DFT results

Task: estimate the r²SCAN result for TaNbW2 (space group #123).
Answer: real part of the relative permittivity at 633 nm -4.3 and imaginary permittivity ε″ at 633 nm 17

Q: What does PBE0 give for the (Mg_B + C_B) complex in cubic BN?
A: The binding energy of the complex (energy released on pairing) for C_B[+] + Mg_B[0] → (C_B-Mg_B)[+] is 0.29 eV, the binding energy of the complex (energy released on pairing) for C_B[+] + Mg_B[−] → (C_B-Mg_B)[0] is 0.80 eV and the binding energy of the complex (energy released on pairing) for C_B[−] + Mg_B[−] → (C_B-Mg_B)[2−] is 0.06 eV.

Task: estimate the r²SCAN+rVV10 result for wurtzite BeS (space group P63mc) (temperature: 300, grain: 20).
Answer: c-axis lattice thermal conductivity at 300 K from the Boltzmann transport equation with r2SCAN 123.50 W/(m K)

Q: What does TM give for Sr3CaZr4O12 (space group #111)?
A: The volume per atom is 13.8 Å³/atom.

Task: estimate the GGA-PBEsol result for Hf2ScN (space group #194).
Answer: lowest zone-center optical phonon frequency (negative if imaginary) 37.35 1/cm

Q: What does MEAM (force field) give for CrNi5 (space group #123)?
A: The volume per atom is 11.1 Å³/atom.

Q: What does PBEsol+DMFT give for PtNiGe2Si2 (space group #166) (-1.2% uniaxial strain along [0001])?
A: The largest long-lived d-shell local moment in the paramagnetic state is 0.022 Bohr magnetons, the maximum equal-time d-shell moment is 0.988 Bohr magnetons and the m*/m_band is 1.057.

Task: estimate the HSE06 + spin-orbit coupling result for In2F3 (space group #12).
Answer: intrinsic conductivity normalised by the relaxation time τ at 900 K 0.00013 ×10¹⁸ per Ω m s

Q: What does r²SCAN give for EuSiN2 (space group #14)?
A: The formation energy from the elements is -1.38 eV atom⁻¹.

Task: estimate the r²SCAN result for Pb2CdUO8 (space group #47).
Answer: formation energy from the elements -1.76 eV atom⁻¹

Q: What does r²SCAN give for SrS3 (space group P-421m) (remark: signs depend on the cell's orientation)?
A: The r41 (ionic) is 0.57 pm/V and the r63 (ionic) is 0.51 pm/V.

Q: What does r²SCAN give for Ni2PtB (space group Cmcm)?
A: The r2SCAN electron-phonon resistivity at 300 K in the lowest-resistivity direction is 10.60 uOhm cm, the resistivity anisotropy ρ_max/ρ_min (r2SCAN) is 1.66, the r2SCAN electron-phonon resistivity at 77 K in the Ziman approximation is 1.93 uOhm cm, the r2SCAN relative temperature coefficient of the electron-phonon resistivity, d(ln ρ)/dT, at 300 K is 0.381 % per K, the Drude relaxation time at 300 K (r2SCAN) is 19.1 fs and the intraband plasma energy at the r2SCAN level is 4.47 eV.